Computed values

[DFT (PBEsol)] SnGe3Si6 (Imm2): cell volume = 440.2 Å³, number of formula units Z = 2
[MACE-MPA-0+D3(BJ) (machine-learned potential)] antimony selenide (Pnma): cell volume (20 atoms) = 547.5 Å³, volume per atom = 27.38 Å³
[r2SCAN+U] RbHgFeF6 (F-43m): cell volume (Z = 4) = 606.6 Å³
[r2SCAN+rVV10] MnTa2Te6 (C2/m): cell volume = 481.0 Å³, number of formula units Z = 2